Calculated properties

Fe2Pt3 (I4/mmm); r²SCAN; wavenumber of the lowest-lying optical phonon at the Brillouin zone centre (negative if imaginary): 66.50 cm^-1
L12 NbCo3 (Pm-3m); HSE06; wavenumber of the lowest-lying optical phonon at the Brillouin zone centre (negative if imaginary): 201.8 cm^-1
Sc2Zr2FeRuCo2 (I4mm), ε_biax = -1.2% in the (001) plane; PET-OMat-S (machine-learned potential); wavenumber of the lowest-lying optical phonon at the Brillouin zone centre (negative if imaginary): 121.5 cm^-1
UAsTe (P4/nmm), ε_biax = +1.5% in the (001) plane; MACE-MPA-0 (machine-learned potential); wavenumber of the lowest-lying optical phonon at the Brillouin zone centre (negative if imaginary): 54.50 cm^-1